Calculated properties

orthorhombic Rh2V3Nb3 (Pmm2, #25) / r2SCAN meta-GGA / volume-normalized absorption cross section of a small nanosphere in water (400–700 nm) 10 μm²/μm³ / volume-normalized absorption cross section of a small nanosphere in water (700–1350 nm) 2.6 μm²/μm³
tetragonal ScCu4Te4 (I-42m, #121) / r2SCAN meta-GGA / volume-normalized absorption cross section of a small nanosphere in water (400–700 nm) 6.6 μm²/μm³ / volume-normalized absorption cross section of a small nanosphere in water (700–1350 nm) 5.6 μm²/μm³
tetragonal InZrHf2N (P4/mmm, #123) / r2SCAN meta-GGA / volume-normalized absorption cross section of a small nanosphere in water (400–700 nm) 10 μm²/μm³ / volume-normalized absorption cross section of a small nanosphere in water (700–1350 nm) 6.1 μm²/μm³
rutile rhodium dioxide / r2SCAN meta-GGA / volume-normalized absorption cross section of a small nanosphere in water (400–700 nm) 11 μm²/μm³ / volume-normalized absorption cross section of a small nanosphere in water (700–1350 nm) 12 μm²/μm³